Calculated properties

* AlCoGe (space group P4/nmm, tetragonal): PBEsol unit cell volume (6 atoms) 87.03 Å³, volume per atom 14.50 Å³
* Cu2MgSiTe2S2 (space group Pmn21, orthorhombic): MACE-MPA-0 (machine-learned potential) unit cell volume (Z = 2) 376.8 Å³, volume per atom 23.55 Å³